Calculated properties

Task: estimate the HSE result for an Al-for-Si substitution complexed with a P-for-Si substitution (Al_{Si}–P_{Si}) in sinoite (Si2N2O).
Answer: μ_spin(q = +1) 1 μB, μ_spin(q = 0) 0 μB and μ_spin(q = -2) 0 μB

Q: What does HSE give for a Cd-for-In substitution complexed with a Mg-for-In substitution (Cd_{In}–Mg_{In}) in cubic InP (No. 216) (remark: the host may rearrange around Cd_In–Mg_In(0))?
A: The μ_spin(q = 0) is 0 μB.

Q: What does HSE give for a Ge-for-Si substitution complexed with a Hf-for-Si substitution (Ge_{Si}–Hf_{Si}) in α-quartz SiO2?
A: The μ_spin(q = 0) is 0 μB.

Q: What does HSE give for Sn on In's site next to Ti on In's site in bixbyite In2O3 (Ia-3)?
A: The μ_spin(q = +2) is 0 μB.

Q: What does HSE give for a Sc-for-Ga substitution complexed with interstitial Ga (Sc_{Ga}–Ga_{i}) in wurtzite GaN (No. 186) (remark: Sc_Ga–Ga_i(+1) has rearranged away from the named sites)?
A: The μ_spin(q = +1) is 0 μB.

Q: What does HSE give for a La-for-Hf substitution complexed with a P-for-Si substitution (La_{Hf}–P_{Si}) in HfSiO4 (No. 141) (remark: La_Hf–P_Si(-4) has rearranged away from the named sites; some electrons of La_Hf–P_Si(-4) may be the host's own; La_Hf–P_Si(-4) may not be converged)?
A: The μ_spin(q = -4) is 0 μB.

Q: What does HSE give for a Be-for-B substitution complexed with a missing N atom (Be_{B}–v_{N}) in BN (No. 216) (remark: Be_B–v_N(-2) has rearranged away from the named sites)?
A: The μ_spin(q = -2) is 0 μB.

Q: What does HSE give for a N-for-O substitution complexed with Cu in an interstitial position (N_{O}–Cu_{i}) in alpha-Al2O3 (No. 167) (remark: another spin is within 0.1 eV)?
A: The μ_spin(q = +3) is 3 μB.

Q: What does HSE give for O on N's site next to O on N's site in wurtzite AlN (P63mc)?
A: The μ_spin(q = +2) is 0 μB, the μ_spin(q = 0) is 0 μB and the μ_spin(q = -2) is 0 μB.

Task: estimate the HSE result for a Mg-for-Hf substitution complexed with a Sn-for-Hf substitution (Mg_{Hf}–Sn_{Hf}) in baddeleyite-type HfO2.
Answer: μ_spin(q = 0) 0 μB, μ_spin(q = -2) 0 μB and μ_spin(q = -4) 0 μB

Task: estimate the HSE result for La on Ca's site in CaF2 (Fm-3m) (remark: the host may rearrange around La_Ca(-2); some electrons of La_Ca(-2) may be the host's own; a lower state of La_Ca(-2) may be missing).
Answer: μ_spin(q = -2) 1 μB

Q: What does HSE give for a Ta-for-Hf substitution complexed with a missing Hf atom (Ta_{Hf}–v_{Hf}) in hafnium zirconium oxide (HfZrO4) (No. 7) (ordered mixed crystal) (remark: Ta_Hf–v_Hf(-5) may not be converged)?
A: The μ_spin(q = -5) is 0 μB.

Q: What does HSE give for an O-for-N substitution complexed with a missing N atom (O_{N}–v_{N}) in beta-Si3N4?
A: The μ_spin(q = +2) is 0 μB, the μ_spin(q = 0) is 0 μB and the μ_spin(q = -1) is 1 μB.

Q: What does HSE give for a N-for-O substitution complexed with H in an interstitial position (N_{O}–H_{i}) in cassiterite (SnO2) (remark: N_O–H_i(+5) may not be converged; the host may rearrange around N_O–H_i(+5))?
A: The μ_spin(q = +5) is 1 μB.